- B2 CoAl: G0W0@r2SCAN lifetime of electrons at 2 eV by G0W0 4.8 fs, inelastic mean free path of electrons at 2 eV by G0W0 4.3 nm, inelastic mean free path of electrons at 5 eV by G0W0 2.4 nm, lifetime of holes at 2 eV by G0W0 5.9 fs, inelastic mean free path of holes at 2 eV by G0W0 0.9 nm
- CuHg (Pm-3m): G0W0@r2SCAN lifetime of electrons at 2 eV by G0W0 19.6 fs, inelastic mean free path of electrons at 2 eV by G0W0 28.1 nm, inelastic mean free path of electrons at 5 eV by G0W0 5.7 nm, lifetime of holes at 2 eV by G0W0 23.7 fs, inelastic mean free path of holes at 2 eV by G0W0 13.9 nm
- AgZn3 (P63/mmc): G0W0@r2SCAN lifetime of electrons at 2 eV by G0W0 23.7 fs, inelastic mean free path of electrons at 2 eV by G0W0 23.9 nm, inelastic mean free path of electrons at 5 eV by G0W0 4.9 nm, lifetime of holes at 2 eV by G0W0 12.7 fs, inelastic mean free path of holes at 2 eV by G0W0 15.6 nm